DFT results

Mg2PdAu (P4/mmm, No. 123) by r²SCAN -> perceptual lightness L* 90, color coordinate a* 2, colour coordinate b* 7, C* value in CIELAB color space 7
Ba2RhPd3As4 (P-4m2, No. 115) by r²SCAN -> arsenic 4s occupation number per atom 1.7, centre of gravity of the occupied As 4s states with respect to the Fermi energy -11.22 eV, arsenic 4p occupation number per atom 3.8, centre of gravity of the occupied As 4p states with respect to the Fermi energy -3.48 eV
orthorhombic iridium monosilicide (010) on a tetragonal barium titanate (110) substrate by r²SCAN+rVV10 (remark: this method failed a lab check: work of separation) -> interfacial work of separation 1.61 J m-2
AlB2N3 (Cmc2_1, No. 36), ε_biax = +1% in the (001) plane by HSE06+BSE -> binding energy E_bind of the lowest momentum-direct exciton 0.423 eV, n at 589 nm including e–h interaction 2.170
WAlB4 (Immm, No. 71) by r²SCAN -> bulk elastic modulus 266 GPa
cubic scandium nitride (100)/cubic sodium fluoride (100) junction by r²SCAN+rVV10 with HSE06 band edges -> valence-band offset (ScN minus NaF) 6.12 eV, conduction-band offset (ScN minus NaF) -1.79 eV
BaMgVF6 (C2) by r²SCAN+U -> enthalpy of formation -3.66 eV/atom
Hf10NiSnSb4 (I422, No. 97) by r²SCAN -> volume 20.8 Å3/atom
Hf5NbRh4 (P4/mmm, No. 123) by r²SCAN -> computed E_gap 0.00 eV
LiBi2InO6 (R3, No. 146) by r²SCAN -> volume 13.5 Å3/atom
Ba2TaNO3 (Cmcm, No. 63) by HSE (remark: doubtful: two programs disagree under PBEsol) -> lowest zone-centre optic mode frequency (negative when imaginary) -72.75 cm^-1
Sc2MnGa8 (P4/mmm, No. 123) by r²SCAN -> g(E_F) 0.35 per eV per atom
SbOSe (C2, No. 5), at T = 300 K by r²SCAN+rVV10 -> κ_L,a 1.9 W/m-K, b-axis lattice thermal conductivity 3.0 W/m-K, κ_L along c 1.2 W/m-K
Sc2C (Fd-3m), (100) surface by r²SCAN -> vacuum work function 3.11 eV
CuC5N2H5I (P-1, No. 2) by r²SCAN+rVV10 shifted to the HSE06 gap -> computed absorption edge offset above E_g 0.09 eV, direct absorption onset at α = 10 μm⁻¹ 2.07 eV, ideal solar cell efficiency for a 0.5 μm thick absorber with direct absorption only 27.4 %
cubic perovskite CsYbF3, conduction electrons by HSE06 + spin-orbit coupling -> Seebeck coefficient at 900 K and a carrier concentration of 1e+18 cm⁻³ -516 μV/K, Seebeck coefficient at 900 K and a carrier concentration of 1e+19 cm⁻³ -333 μV/K, Seebeck coefficient at 900 K and a carrier concentration of 1e+20 cm⁻³ -151 μV/K